Simulation summary

Q: What does Stillinger-Weber (force field) give for Zn5Se4Te [R3m]?
A: The lowest optical phonon at the zone centre (negative if imaginary) is 39.83 cm⁻¹.

Task: estimate the r²SCAN result for AlPd5Mg [P4/mmm].
Answer: field gradient Vzz (Mg) -0.03 ×10²¹ V/m², field gradient Vzz (Al) -0.26 ×10²¹ V/m², field gradient's asymmetry (Al) 0.00, quadrupole coupling size (Al) 0.928 MHz and highest NQR line (Al) 0.278 MHz

Q: What does GGA-PBEsol give for Ga4Ni3CoIr4Fe2Zr2 [Fmm2]?
A: The magnetic moment is 0.35 μB/atom.

Task: estimate the GGA-PBEsol result for tetragonal platinum(II) sulfide.
Answer: formation energy -0.46 eV/atom
Experimentally, it has a formation enthalpy of -83.7 kJ/mol (powder, 298 K).

Q: What does r²SCAN give for TiCuKSeS2 [P2_1/m]?
A: The electrons per atom (filled shells, Se 4p) is 4.8, the band centre from the Fermi level (filled shells, Se 4p) is -3.47 eV, the electrons per atom (filled shells, S 3p) is 4.8 and the band centre from the Fermi level (filled shells, S 3p) is -3.57 eV.

Q: What does r²SCAN give for Pd5ZnSe [P4/mmm]?
A: The formation energy is -0.34 eV/atom.

Q: What does r²SCAN give for RuY2O6 [P2_1/c]?
A: The rms displacement along one axis at 298 K (Y) is 0.083 Å, the rms displacement along one axis at 298 K (Ru) is 0.072 Å and the rms displacement along one axis at 298 K (O) is 0.089 Å.

Q: What does r2SCAN with HSE06 band edges give for O_i in gallium vanadate (GaVO4) [C2/m]?
A: The emission width at 300 K (electron capture at charge +1) is 0.77 eV.

Q: What does GGA-PBEsol give for Zn2CdBe3S6 [P3m1]?
A: The formation energy is -0.85 eV/atom.

Task: estimate the r2SCAN+rVV10 result for Fd-3m LaNi2(111) on P-6m2 TaN(11-20).
Answer: work of separation 3.41 J/m², shortest distance across 2.37 Å and contact potential -1.94 eV

Task: estimate the r2SCAN shifted to the HSE06 gap result for TiCr2Ag2S6 [P-31m].
Answer: refractive index at long wavelengths 3.25, electronic permittivity 10.6, refractive index at 589 nm 4.09, birefringence at long wavelengths 0.099, birefringence at 589 nm 0.855 and onset of direct absorption at 1 per μm 1.77 eV

Task: estimate the r²SCAN result for TiIn3Sc3S8 [R-3m].
Answer: electrons per atom (filled shells, S 3p) 4.7 and band centre from the Fermi level (filled shells, S 3p) -3.57 eV